Simulation summary

According to r²SCAN shifted to the HSE06 gap, BaAgPb2F8 (P-1, No. 2) has a refractive index in the long-wavelength limit of 1.73, an ε∞ of 2.98, a n(589 nm) of 1.79, an optical birefringence (λ → ∞) of 0.102, a double refraction for 589 nm light of 0.155 and a photon energy at which the direct absorption coefficient reaches 1 μm⁻¹ of 2.51 eV.

According to MS2, ScCr4C4 (I4/m, No. 87) (under 2 GPa) has a DOS near EF (about ±0.2 eV) of 0.744 states/eV per atom.

At the r2SCAN meta-GGA level, Sc2O2Se (P-3m1, No. 164) shows a softest optical mode frequency at q = 0 (negative if unstable) of 149.5 cm⁻¹, an orientation-averaged phonon thermal conductivity at 300 K of 12.57 W/m-K, a κL (⊥ c, 300 K) of 13.23 W/m-K, a κL,c(300 K) of 11.24 W/m-K and a κl,avg (300 K, no isotope scattering) of 13.01 W/m-K.

At the HSE06 hybrid DFT level, ordered Mg0.4Zn0.6Se (R3m, No. 160) shows a calculated band gap of 2.65 eV.

According to r²SCAN with HSE06 band edges, a missing Cu atom (v(Cu)) in Cu2MgSiSeS3 (Cm, No. 8) (at the allowed chemical potentials that minimize its formation energy) has a ΔEf(q = 0) with the Fermi energy at the VBM of 1.27 eV and a ΔEf(q = -1) with the Fermi energy at the VBM of 1.44 eV.

According to r²SCAN with HSE06 band edges, antisite Cu on the In sublattice (Cu(In)) in CuInSeS (Cc, No. 9) (at the allowed chemical potentials that minimize its formation energy) has a ΔEf(q = 0) with the Fermi energy at the VBM of 1.52 eV, a ΔEf(q = -1) with the Fermi energy at the VBM of 1.57 eV and a ΔEf(q = -2) with the Fermi energy at the VBM of 2.03 eV.

At the r²SCAN+rVV10 level, GdYCBr2 (P3m1) shows a gadolinium electric field gradient (Vzz) of 0.76 ×10²¹ V/m², a Gd-site field-gradient asymmetry parameter of 0.00, a magnitude of CQ(Gd) of 23.3 MHz, a highest Gd NQR frequency of 11.7 MHz, an yttrium electric field gradient (Vzz) of 0.61 ×10²¹ V/m² and an Y-site field-gradient asymmetry parameter of 0.00.

According to r²SCAN + SOC, PtSiSb (Pbca) (remark: The undoped crystal's own electrons and holes change the coefficient by 10 μV/K or more up to 10¹⁸ per cm³ at 300 K, up to 10¹⁹ at 600 K and up to 10²⁰ at 900 K, and the second set's often at heavier doping and lower temperature too. Those values hang on the gap, and on giving electrons and holes the same relaxation time. HSE06 gives these bands a gap of 0.40 eV) has an intrinsic conductivity normalised by the relaxation time τ at 300 K of 0.046 ×10¹⁸ per Ω m s, an intrinsic conductivity normalised by the relaxation time τ at 600 K of 1.1 ×10¹⁸ per Ω m s and an intrinsic conductivity normalised by the relaxation time τ at 900 K of 3.9 ×10¹⁸ per Ω m s.

At the r2SCAN meta-GGA level, Cs3La8Ge7Se9 (Cm) shows a calculated band gap of 0.00 eV.

According to r2SCAN meta-GGA, K2HfCl2Br4 (C2/m) (remark: without LO-TO splitting) has a highest Γ-point phonon frequency of 295 cm⁻¹.

According to r²SCAN+rVV10, Rb6SeBr2Cl2 (C2/m, No. 12) has an effective mass of electrons of 0.53 mₑ.

According to HSE06 hybrid DFT, TlNp2Br6 (C2/m, No. 12) has a calculated minimum direct energy gap of 1.12 eV.

At the r²SCAN+rVV10 level, C12H16N2O4 (P-1, No. 2) shows an a-axis hole effective mass of 2.1 mₑ.

At the r²SCAN+rVV10 level, Ba2SrBi2 (P4/mbm, No. 127) shows a barium electric field gradient (Vzz) of -10.2 ×10²¹ V/m², a Ba-site field-gradient asymmetry parameter of 0.16, a magnitude of CQ(Ba) of 58.4 MHz, a highest Ba NQR frequency of 29.4 MHz, a strontium electric field gradient (Vzz) of 13.9 ×10²¹ V/m² and a Sr-site field-gradient asymmetry parameter of 0.00.

According to HSE06 + SOC, an Al0.25Ga0.75Sb/InAs heterostructure on a (001) InAs substrate has a conduction band offset Ec(InAs) − Ec(Al0.25Ga0.75Sb) of -1.109 eV, a valence band offset Ev(Al0.25Ga0.75Sb) − Ev(InAs) of 0.511 eV, a calculated Eg(Al0.25Ga0.75Sb) of 0.898 eV and a calculated Eg(InAs) of 0.300 eV.

At the r2SCAN meta-GGA level, β-oxovanadium(V) phosphate (at T = 300 K) shows a median phonon MFP for thermal transport of 16 nm, a κ-weighted median phonon speed of 3.1 km/s and a median heat-carrier lifetime of 5.7 ps.

According to r2SCAN meta-GGA, DyRu2Si2 (I4/mmm, No. 139) has an average interband ε₂ between 800 and 2500 nm of 22.

At the r²SCAN shifted to the HSE06 gap level, SrRuF6 (R-3m) shows a calculated optical absorption onset relative to Eg of 0.11 eV, a photon energy at which the direct absorption coefficient reaches 10 μm⁻¹ of 5.84 eV, an absorption coefficient at 589 nm from direct transitions of 0.00 per μm and a limiting efficiency of a 0.5-micrometre-thick solar cell based on the direct absorption spectrum of 3.1 %.

According to HSE06 hybrid DFT, BaAuZn (Cmcm, No. 63) has an E_f of -0.53 eV per atom.

At the r2SCAN meta-GGA level, the (20-1) surface of monoclinic NbTe2 (C2/m) (slab: large) shows a hydrogen adsorption energy calculated with the r²SCAN functional of 0.29 eV, a ΔE_OH* (r2SCAN) of 0.69 eV and a r2SCAN adsorption energy of H relative to that of OH of -0.40 eV.

According to r2SCAN meta-GGA, a (20-1) slab of Al4GeO8 (C2/m, No. 12) (outermost layer O, subsurface Al) has an outward relaxation of surface O atoms relative to the slab center of 0.01 Å.

According to r²SCAN + SOC, Y2FeAl4Ge2 (I4/mmm) has a magneto-crystalline anisotropy energy density K_MCA of 0.029 MJ/m³.

According to HSE06 + SOC, conduction electrons in Bi3O4F (P2/c, No. 13) has a Seebeck coefficient at 600 K and a carrier concentration of 1e+18 cm⁻³ of -536 μV K⁻¹, a Seebeck coefficient at 600 K and a carrier concentration of 1e+19 cm⁻³ of -341 μV K⁻¹, a Seebeck coefficient at 600 K and a carrier concentration of 1e+20 cm⁻³ of -170 μV K⁻¹ and a Seebeck coefficient at 600 K and a carrier concentration of 1e+21 cm⁻³ of -83 μV K⁻¹.

At the r2SCAN meta-GGA level, the (110) surface of Sc4TiN4 (I4/m) (ending in Ti over ScN and, on the other side, ending in ScN over N) shows a surface energy averaged over both terminations of 2.17 J/m2 and a tensile surface stress averaged over both faces and all in-plane directions of 0.2 N/m.